Simulation summary

Ca3GeN3 (R-3) | HSE06 with spin–orbit coupling | Seebeck coefficient α at 900 K without doping -247 uV/K
La4N2S3 (Pnnm) | HSE06 with spin–orbit coupling | Seebeck coefficient α at 900 K without doping -282 uV/K
BaGeZn (P63/mmc) | HSE06 with spin–orbit coupling | undoped thermopower at 300 K with ∇T along a 2 uV/K | undoped thermopower at 900 K with ∇T along a 10 uV/K | Seebeck coefficient Sc of the undoped material at 300 K -28 uV/K | Seebeck coefficient Sc of the undoped material at 600 K -53 uV/K | Seebeck coefficient Sc of the undoped material at 900 K -72 uV/K
SiP2Se6 (R3) | r2SCAN with spin–orbit coupling (remark: The undoped crystal's own electrons and holes change the coefficient by 10 μV/K or more up to 10¹⁸ per cm³ at 900 K, and the second set's often at heavier doping and lower temperature too. Those values hang on the gap, and on giving electrons and holes the same relaxation time. r2SCAN usually makes a gap too narrow. HSE06 gives these bands a gap of 1.72 eV) | undoped thermopower at 900 K with ∇T along a -489 uV/K | Seebeck coefficient Sc of the undoped material at 900 K -654 uV/K